Compound  Symmetry  Case  Theory  Remark  Result
K3WO(SH)S3  Pmn21  -  r2SCAN+rVV10  -  C11 39.7 GPa; C12 12.6 GPa; C13 13.4 GPa; C22 40.3 GPa; C23 12.5 GPa; C33 37.4 GPa
tetragonal CsGaI4  I-4  -  r2SCAN+rVV10  -  electron density-of-states effective mass 0.95 m_0; conduction band effective density of states N_c at 300 K 2.3e+19 cm⁻³; spacing of the two lowest CBs 1.63 eV; hole eff. mass 2.8 m_0; m*_DOS,h 9.4 m_0; 300 K effective density of valence-band states N_V 7.2e+20 cm⁻³
monoclinic RbCoFeCl6  C2  -  r2SCAN+U+rVV10 shifted to the HSE06 gap  -  long-wavelength refractive index 1.81; optical dielectric constant 3.26; refractive index n (λ = 589 nm) 1.89; long-wavelength Δn 0.042; optical anisotropy Δn (589 nm) 0.066; Abbe coefficient 10
triclinic C14H17NO6S  P-1  -  r2SCAN + SOC  -  hole-band spin splitting 0.00 meV; k-linear spin-splitting coefficient of the valence band 0.00 eV Å; conduction-band spin splitting 0.00 meV; conduction-band spin-splitting coefficient α 0.00 eV Å
H-type La2Si2O7  -  -1.5% uniaxial strain along [010]  PBEsol  without LO-TO splitting  maximum zone-center phonon frequency (no LO-TO splitting) 1010 cm⁻¹
monoclinic HfSSe  Cm  2D slab, 2 layers  r2SCAN+D3(BJ)  doubtful  surface ionization potential 6.14 eV
rhombohedral FeCrO3  R-3  -  r2SCAN+U  -  bulk elastic modulus 222 GPa
tetragonal CaZrV2O8  I-4m2  Cr replacing Zr (Cr_Zr)  r2SCAN with HSE06 band edges  -  double acceptor level (-1/-2) above E_v 3.70 eV; double acceptor level (-1/-2) below E_c 0.28 eV
cubic UBi  Pm-3m  -  r2SCAN+rVV10  -  abs. cross section per particle volume (small sphere in water, 400–700 nm) 13 μm²/μm³; abs. cross section per particle volume (small sphere in water, 700–1350 nm) 4.7 μm²/μm³
triclinic Zn8FeGa3O9N3  P1  -  r2SCAN  -  density 5.70 g/cm^3; formation energy with respect to competing phases 63 meV/atom; cohesive energy (E_coh) 4.02 eV atom⁻¹; total DOS at the Fermi energy 0.21 per eV per atom
Sr4MgSi2N6  Fddd  at 300 K  r2SCAN  -  cutoff frequency for 50% of the phonon heat transport in 100 nm grains 123 cm⁻¹; cutoff frequency for 90% of the phonon heat transport in 100 nm grains 384 cm⁻¹
rhombohedral PtSiBi  R-3m  -  r2SCAN+rVV10  -  unscreened free-carrier plasma energy ħω_p 6.12 eV; lowest bare plasma energy over all polarisations 4.62 eV; energy of the lowest plasmon mode 17.53 eV; localized surface plasmon resonance quality factor −ε_1/ε_2 at 633 nm 0.21; solar absorptance of an opaque sample 35 %; daylight transmission at 10 nm thickness 24 %
tetragonal Fe2SeS  P4mm  -  r2SCAN+rVV10  -  specific isochoric heat capacity c_v at T = 298 K 0.409 J/(g K)
monoclinic Ca2Cu2HfS5  C2/m  -  r2SCAN  -  average net Bader charge per Ca atom 1.54 e; average net Bader charge per Cu atom 0.47 e; average net Bader charge per Hf atom 2.22 e; average net Bader charge per S atom -1.25 e
triclinic C6H6Al2F2O4  P-1  -  HSE06+BSE  -  exciton binding energy (lowest direct state) 1.651 eV; lowest bright exciton energy 2.955 eV; n(589 nm) with excitonic effects 1.783
Heusler LuNi2Sn  Fm-3m  (111) surface, ending in half a plane of Lu over Ni  r2SCAN  -  vertical relaxation of surface lutetium (negative towards the centre of the slab) 0.03 Å
monoclinic Cu2MgSiSe2S2  C2  n-type conduction  r2SCAN + SOC  -  thermopower at 300 K for a doping level of 1e+18 cm⁻³ -301 uV/K; thermopower at 300 K for a doping level of 1e+19 cm⁻³ -127 uV/K; thermopower at 300 K for a doping level of 1e+20 cm⁻³ -34 uV/K
tetragonal Nb5C4N  I4/m  -  r2SCAN  -  net magnetization 0.00 μB per atom
InGaS3  Cmc21  -1% uniaxial strain along [100]  rVV10  -  volume 23.0 Å³/atom
K2NpO2Br4  C2/m  -  r2SCAN+rVV10  -  ΔE_f -2.11 eV atom⁻¹
(112)-oriented orthorhombic CaGa2S4 surface  Fddd  -  r2SCAN  -  specific surface energy 0.48 J m-2
triclinic Rb2SnTe3  P-1  -  HSE06  -  calculated energy gap 1.78 eV
orthorhombic MgNiPt2O6  Cmmm  -  r2SCAN+U  -  F_vib(50 K) 77 meV/atom; F_vib(100 K) 76 meV/atom; F_vib(200 K) 70 meV/atom; F_vib(298 K) 57 meV/atom; F_vib(600 K) -17 meV/atom; F_vib(1000 K) -170 meV/atom
RaPm2PdO5  P4/mbm  -  r2SCAN  -  volume 15.1 Å³/atom